Computed values

Ag2CdO4 [I41/a] was studied in r2SCAN meta-GGA, where its energy above hull (E_hull) equals 0.0 meV/atom, its cohesion energy equals 3.06 eV atom⁻¹ and its crystallographic density D_x equals 7.52 g cm⁻³.
Within r2SCAN+U, sodium neptunium oxide (NaNp4O12) [P-1, triclinic] is found to have an energy above hull (E_hull) of 28 meV/atom and a crystallographic density D_x of 6.98 g cm⁻³.
Within r2SCAN+rVV10, Bi4 Ge1 Se7 [P-3m1, trigonal] is found to have an energy above hull (E_hull) of 16 meV/atom, a cohesion energy of 3.15 eV atom⁻¹, a crystallographic density D_x of 7.25 g cm⁻³ and a formation enthalpy with spin-orbit coupling of -0.305 eV atom⁻¹.
barium lanthanum iron oxide (Ba2LaFe3O9) [P-3m1, trigonal] was studied in r2SCAN meta-GGA, where its energy above hull (E_hull) equals 22 meV/atom, its cohesion energy equals 5.59 eV atom⁻¹ and its crystallographic density D_x equals 6.63 g cm⁻³.